DFT results

tetragonal Br4I2SeTl2 [I4/m] was studied in r2SCAN+rVV10, where its m_e* in the ab plane equals 0.68 m_e and its electron mass parallel to the c-axis equals 0.33 m_e.